Computed values

antiperovskite Sc3InN (Pm-3m)
functional: r²SCAN
remark: doubtful: two programs disagree under PBEsol
extinction coefficient at 589 nm: 2.336

Ag₂La₆ON (P2₁/c)
functional: r²SCAN+rVV10
states at the Fermi level per eV per atom of its element (La 5d): 0.88
states at the Fermi level per eV per atom of its element (La 4f): 0.071
states at the Fermi level per eV per atom of its element (Ag 4d): 0.090
states at the Fermi level per eV per atom of its element (O 2p): 0.022
states at the Fermi level per eV per atom of its element (N 2p): 0.044

CaZrS₃O₁₂ (R3c)
functional: r²SCAN with spin–orbit coupling
valence spin splitting: 0.00 meV
conduction spin splitting: 0.00 meV

Cs3Zn2CoF9 (R-3m)
functional: r²SCAN+U shifted to the HSE06 gap
onset of direct absorption at 1 per μm: 6.36 eV
calculated onset above band gap: 1.68 eV
onset of direct absorption at 10 per μm: 7.93 eV
direct absorption at 589 nm: 0.00 per μm
efficiency of an ideal solar cell 0.5 μm thick by direct absorption: 0.0 %

TaCuGa2 (P4/mmm)
functional: MS1
formation energy: -0.23 eV/atom

Sn₂TeS₃ (C2/m), Al_Sn defect, 4i site at (0.25, 0, 0.5), under the growth conditions most favorable for the defect
functional: r²SCAN+rVV10 with HSE06 band edges
formation energy with Fermi level in mid gap: 1.00 eV

SnSr₂Se₄ (Ama2)
functional: QSGW
calculated band gap: 3.82 eV

amorphous Ge₀.₃₄Se₀.₃Te₀.₂₆As₀.₁
functional: r²SCAN+rVV10
remark: a learned potential made the glass
density: 4.88 g/cm³